DFT (r2SCAN) run on Li2Se3Sn [Cc, #9] finished: crystal density = 3.97 g/cm^3, ΔE vs. competing phases = -17 meV per atom, atomization energy per atom = 3.30 eV atom⁻¹ [experiment: Li2Se3Sn (monoclinic): density = 4.078 g/cm³ (single crystal, calculated from X-ray cell)]
DFT (r2SCAN) run on Ir3O6(O2) [P21/c] (remark: the magnetic order is undecided) finished: largest local moment = 0.08 μB, magnetic polarization J = 0.01 T, unsigned degree of spin polarisation at EF = 1 %, E(lowest non-FM order) − E(FM) = 0.0 meV per magnetic atom
DFT (r2SCAN) run on Sr6FeN5 [P63/mcm] finished: formation enthalpy = -0.73 eV atom⁻¹
DFT (r2SCAN) run on La2YZn2Ga2 [R-3m] finished: average partial charge on lanthanum by Bader partitioning = 0.76 e, average partial charge on yttrium by Bader partitioning = 1.63 e, average partial charge on zinc by Bader partitioning = -0.60 e, average partial charge on gallium by Bader partitioning = -0.98 e
DFT (r2SCAN) run on Cu2IrSr [R-3m, #166] finished: real part of the dielectric constant at a wavelength of 633 nm = 2.2, imaginary part of the relative permittivity at 633 nm = 16
hybrid DFT (HSE06) run on CuLuSSe [P3m1, #156] finished: calculated Eg^dir = 2.77 eV, calculated band gap including spin-orbit coupling = 2.22 eV
r2SCAN with HSE06 band edges run on Cu3PS4 [Pmn21, #31], vanadium incorporated on the Cu sublattice, position 2a, x/a = 0, y/b = 0.15, z/c = 0 finished: no. of unpaired e⁻ (charge +2) = 2, no. of unpaired e⁻ (charge +1) = 3, no. of unpaired e⁻ (charge 0) = 2, no. of unpaired e⁻ (charge -1) = 3, no. of unpaired e⁻ (charge -2) = 2
HISS run on Ba3F3N [P21/m, #11], (010)-oriented surface, 4.0 Å slab finished: calculated band-gap energy = 1.90 eV
DFT (r2SCAN) run on Cu2GaInPd2Ti2 [P-4m2, #115] finished: Ti 3d projected DOS at the Fermi level (states/eV per Ti atom) = 1.17, Pd 4d projected DOS at the Fermi level (states/eV per Pd atom) = 0.17, Cu 3d projected DOS at the Fermi level (states/eV per Cu atom) = 0.16, In 5s projected DOS at the Fermi level (states/eV per In atom) = 0.014, In 5p projected DOS at the Fermi level (states/eV per In atom) = 0.19, Ga 4s projected DOS at the Fermi level (states/eV per Ga atom) = 0.016
DFT (r2SCAN) run on NdPt2Ge2 [P4/nmm] finished: crystal density = 11.9 g/cm^3
r2SCAN with HSE06 band edges run on CaGeMg3N4 [Cm, #8], v_Ca defect finished: (−/2−) defect level above the top of the valence band = 1.26 eV, (−/2−) defect level below the bottom of the conduction band = 1.06 eV
DFT (r2SCAN) run on Cs2Tl2PtO6 [C2/m] finished: shear modulus = 27.6 GPa, Young's modulus = 73.5 GPa, Poisson's ratio σ = 0.33, crystal density = 7.96 g/cm^3, inverse volume compressibility = 68.3 GPa, universal elastic anisotropy index = 1.9
r2SCAN+rVV10 run on Br2FHgTl [P21/m, #11] finished: bromine 4p occupation number per atom = 5.5, band center ε_4p − E_VBM of occupied Br states = -1.83 eV, fluorine 2p occupation number per atom = 5.6, band center ε_2p − E_VBM of occupied F states = -3.06 eV
r2SCAN+rVV10 run on Ca2Si (011) on a BaF2 (110) substrate finished: work of interfacial separation = 1.05 J/m², minimum interfacial distance = 2.25 Å, interface dipole = 1.76 eV
DFT-PBEsol run on Al5Ru3 [P4mm, #99] finished: V/N = 14.6 Å^3/atom
DFT (r2SCAN) run on CrPd6Sn [P4/mmm, #123] finished: shear modulus = 51.1 GPa, Young's modulus = 139 GPa, Poisson's ratio σ = 0.36, crystal density = 10.9 g/cm^3, inverse volume compressibility = 166 GPa, universal elastic anisotropy index = 1.5